DFT results

Cl8PuSr2 [C2/m, #12] by r2SCAN+U → energy above the hull (EAH) 32 meV/atom, density 3.57 g/cc
LiTcO4·3H2O [P63mc, #186] by r2SCAN+rVV10 → energy above the hull (EAH) 0.0 meV/atom, atomization energy per atom 4.18 eV/atom, density 2.66 g/cc
rubidium germanium tribromide [Pna21, #33] by r2SCAN+rVV10 → energy above the hull (EAH) 0.0 meV/atom, atomization energy per atom 3.05 eV/atom, density 3.90 g/cc
Er3FO10Si3 [P21/c, #14] by r2SCAN (remark: 4f levels left out) → energy above the hull (EAH) 0.0 meV/atom, density 6.20 g/cc
AgF6NiRh [P42nm, #102] by r2SCAN+U → energy above the hull (EAH) 82 meV/atom, density 5.39 g/cc
yttrium orthoniobate [P2/c, #13] by r2SCAN → energy above the hull (EAH) 0.0 meV/atom, atomization energy per atom 7.11 eV/atom, density 5.57 g/cc [experiment: YNbO4 (β-fergusonite, C2/c): density = 5.57 g/cm³ (calculated from cell)]
BrI3Na4 [P2/c, #13] by r2SCAN+rVV10 → energy above the hull (EAH) 9 meV/atom, atomization energy per atom 2.84 eV/atom, density 3.70 g/cc, formation energy E_f calculated with spin–orbit coupling (SOC) -1.533 eV/atom
K2Zr(C2O4)3·2H2O [C2/c, #15] by r2SCAN+rVV10 → energy above the hull (EAH) 57 meV/atom, atomization energy per atom 5.43 eV/atom, density 2.28 g/cc
B2HfO6Tl2 [R-3m, #166] by r2SCAN+rVV10 → energy above the hull (EAH) 0.0 meV/atom, atomization energy per atom 6.24 eV/atom, density 7.67 g/cc, formation energy E_f calculated with spin–orbit coupling (SOC) -2.469 eV/atom
Cs2ISe [I4/mmm, #139] by r2SCAN+rVV10 → energy above the hull (EAH) 54 meV/atom, atomization energy per atom 2.86 eV/atom, density 4.51 g/cc, formation energy E_f calculated with spin–orbit coupling (SOC) -1.430 eV/atom
RbNaB2Cl8 [R-3m] by r2SCAN+rVV10 → energy above the hull (EAH) 12 meV/atom, atomization energy per atom 3.64 eV/atom, density 2.43 g/cc
C6H12BO4N2Br [P1, #1] by r2SCAN+rVV10 → energy above the hull (EAH) 152 meV/atom, atomization energy per atom 4.58 eV/atom, density 1.68 g/cc